Calculations on NaSn2As2 in R-3m with PBE yield a conventional cell volume (hexagonal axes) of 406.1 Å³ and a number of formula units Z of 3.
With GFN1-xTB (tight binding), we obtain for W2Mo2S3Se5 in P3m1 a conventional cell volume of 220.7 Å³, a number of formula units Z of 1 and a volume per atom of 18.40 Å³.
Calculations on Al$_6$As$_4$GaP$_3$ in R3m with r2SCAN yield a conventional cell volume (hexagonal axes) of 916.9 Å³ and a number of atoms in the cell of 42.
Calculations on BiMg$_2$O$_6$V in Pnma with r2SCAN0 yield a conventional cell volume (40 atoms) of 518.4 Å³.